the Ba-Sr-Ca compound Ba$_2$Sr$_2$Ca$_3$ (P-1, triclinic) was studied in r2SCAN meta-GGA, where its total magnetic moment per atom equals 0.0 μ_B/atom.

cubic cobalt diselenide (Pa-3, cubic) was studied in LAK (remark: in its own antiferromagnetic order), where its total magnetic moment per atom equals 0.0 μ_B/atom.

NbCu7 (Fm-3m) was studied in r2SCAN+rVV10, where its total magnetic moment per atom equals 0.2 μ_B/atom.

the La-Tm-Ru compound La$_2$Tm$_3$Ru$_2$ (P-1, triclinic) was studied in DFT (PBEsol) (remark: 4f moments left out), where its total magnetic moment per atom equals 0.0 μ_B/atom.

Within HSE06 hybrid DFT, the barium iron oxide Ba$_3$FeO$_5$ (Pnma, orthorhombic) is found to have a total magnetic moment per atom of 0.0 μ_B/atom.

Within r2SCAN+U+rVV10, the silver manganese iodide AgMn$_3$I$_8$ (C2/m, monoclinic) is found to have a total magnetic moment per atom of 1.2 μ_B/atom.

LaTi2In3 (P4/mmm) was studied in r2SCAN meta-GGA, where its total magnetic moment per atom equals 0.3 μ_B/atom.

Within r2SCAN+U, the sodium vanadium oxide Na$_3$V$_3$O$_8$ (C2/m, monoclinic) is found to have a total magnetic moment per atom of 0.0 μ_B/atom.

Within r2SCAN+rVV10, the tin tantalum sulfide SnTaS$_4$ (C2/m, monoclinic) is found to have a total magnetic moment per atom of 0.0 μ_B/atom.

Within r2SCAN+SOC, the Fe-Co-Ni compound FeCoNi$_2$ (P4/mmm, tetragonal) ((001) in-plane biaxial strain of +2%, no out-of-plane cell relaxation) is found to have a total magnetic moment per atom of 1.5 μ_B/atom.

D019 Mn3Ga (P63/mmc) was studied in HSE12s, where its total magnetic moment per atom equals 3.3 μ_B/atom. Experimentally, it has a saturation moment per atom of 0.015 μB (Ni3Sn type (D0_19), 0 K, from saturation magnetization).

the barium yttrium uranium oxide Ba$_2$YUO$_6$ (I4/m, tetragonal) was studied in r2SCAN+U, where its total magnetic moment per atom equals 0.1 μ_B/atom.

the tin telluride Sn$_2$Te$_3$ (Pnma, orthorhombic) was studied in HSE06+D3, where its total magnetic moment per atom equals 0.0 μ_B/atom.

3R-niobium disulphide was studied in r2SCAN+rVV10, where its total magnetic moment per atom equals 0.0 μ_B/atom.

Within r2SCAN meta-GGA, Ti2Cu3 (Cmcm) is found to have a total magnetic moment per atom of 0.3 μ_B/atom.

the cesium titanium tin telluride Cs$_{12}$TiSn$_3$Te$_{12}$ (P1, triclinic) was studied in HSEsol, where its total magnetic moment per atom equals 0.0 μ_B/atom.

the silver bismuth telluride AgBi$_2$Te$_4$ (R-3m, rhombohedral) was studied in r2SCAN meta-GGA, where its total magnetic moment per atom equals 0.0 μ_B/atom.

Within DFT-LDA, Pb2CoWO6 (Fm-3m) is found to have a total magnetic moment per atom of 0.3 μ_B/atom.

paramontroseite vanadium dioxide was studied in PBEsol+U, where its total magnetic moment per atom equals 0.3 μ_B/atom.

Within r2SCAN+U, the rubidium plutonium oxide RbPuO$_4$ (P2$_1$/c, monoclinic) is found to have a total magnetic moment per atom of 0.0 μ_B/atom.

indium(III) fluoride (R-3c, rhombohedral) was studied in r2SCAN meta-GGA, where its total magnetic moment per atom equals 0.0 μ_B/atom.

Within WC, UAgSi (P63/mmc) is found to have a total magnetic moment per atom of 0.8 μ_B/atom.

TiWF6 (P-1) was studied in r2SCAN meta-GGA (remark: the magnetic order is undecided), where its total magnetic moment per atom equals 0.5 μ_B/atom.

the nickel titanium sulfide Ni$_2$TiS$_4$ (Cm, monoclinic) was studied in r2SCAN meta-GGA, where its total magnetic moment per atom equals 0.0 μ_B/atom.